tetragonal Ga₁₆Co₃Gd₄ in P4/mmm, No. 123, gadolinium-155 Mössbauer spectra by r²SCAN → Gd Mössbauer isomer shift with respect to a source in SmPd₃ 0.58 mm/s, gadolinium nuclear quadrupole coupling e²Qq 1.78 mm/s, Gd-site Vzz 4.04 ×10²¹ V/m², EFG asymmetry parameter η at the Gd site 0.91
orthorhombic Sn₂NiMg in Cmcm, No. 63 by r²SCAN → spectral width of the indefinite-permittivity range 0.00 eV, interband ε2 averaged over 800–2500 nm 47
tetragonal PtPdTaTi in P4mm, No. 99 by r²SCAN → density of states at the Fermi energy including spin-orbit interaction 0.51 per eV per atom
LiAsF6·3H2O in P63mc by r2SCAN+rVV10 → formation energy per atom -1.81 eV atom⁻¹
tetragonal CuRu₂Sc₃ in P4/mmm, No. 123 by OFR2 → density of states N(E) averaged over approximately EF ± 0.2 eV 0.586 states/eV per atom
tetragonal YbCa₂AsCl₃ in P4/mmm, No. 123 by r2SCAN+rVV10 → formation energy per atom -2.32 eV atom⁻¹
tetragonal ordered Cd₀.₂₅Mg₀.₇₅O in P-4m2, No. 115 by HSEsol+SOC → computed minimum direct band gap 3.201 eV
Lu11Y5O24 in C2 by r²SCAN → Frohlich constant for electrons 1.76, polaron binding energy for electrons 128 meV, polaron mass for electrons 0.67 m₀, Frohlich coupling strength for holes 5.01, polaronic binding energy of a hole 382 meV, hole polaron effective mass 16 m₀